First-principles data

formula; symmetry; method; result
Ca-In-Bi compound Ca8In2Bi; Immm; DFT-r2SCAN; cell volume (22 atoms) 728.2 Å³
C15 LaRu2; Fd-3m; r2SCAN0; unit cell volume (24 atoms) 463.0 Å³